First-principles data

Q: What does r2SCAN meta-GGA give for NaAgZr₂F₁₁ [No. 2]?
A: The unit cell volume (Z = 1) is 224.1 Å³.

Q: What does r2SCAN+rVV10 give for C₁₃H₁₆O₄ [No. 4]?
A: The unit cell volume (66 atoms) is 566.3 Å³ and the volume per atom is 8.580 Å³.

Task: estimate the r2SCAN meta-GGA result for FePt₂Zn [No. 139].
Answer: volume of the unit cell 112.8 Å³, number of atoms in the cell 8 and volume per atom 14.10 Å³

Task: estimate the r2SCAN meta-GGA result for Rb2Y2SnO6 [C2/m].
Answer: unit cell volume 390.3 Å³ and number of formula units Z 2

Q: What does DFT (PBE) give for TaMoN₂ [No. 187]?
A: The conventional cell volume is 42.32 Å³, the number of atoms in the cell is 4 and the volume per atom is 10.58 Å³.

Q: What does PBE+U give for GdCo₄As₂ [No. 136]?
A: The volume of the unit cell is 197.3 Å³ and the number of atoms in the cell is 14.

Task: estimate the PET-OMAD-S (machine-learned potential) result for Cs₂AgBiBr₆ (cesium silver bismuth bromide) [No. 123].
Answer: unit cell volume 362.5 Å³, number of formula units Z 1 and volume per atom 36.25 Å³

Q: What does DFT (PBE) give for ordered InAs₀.₁₂₅P₀.₁₂₅Sb₀.₇₅ [No. 44]?
A: The cell volume (32 atoms) is 1097 Å³.

Task: estimate the r2SCAN meta-GGA result for Y₄AsP₂ [No. 122].
Answer: unit cell volume 629.4 Å³ and number of atoms in the cell 28

Q: What does r2SCAN+D3(BJ)-ATM give for Ba₃Pd₂Ag₇ [No. 166]?
A: The volume of the unit cell (hexagonal axes) is 825.3 Å³, the number of formula units Z is 3 and the volume per atom is 22.93 Å³.

Q: What does r2SCAN meta-GGA give for La₄Pd₅Cu₂ [No. 10]?
A: The volume of the conventional unit cell (11 atoms) is 244.0 Å³.

Q: What does r2SCAN meta-GGA give for FeB-type zirconium monogermanide?
A: The cell volume V (Z = 4) is 150.6 Å³.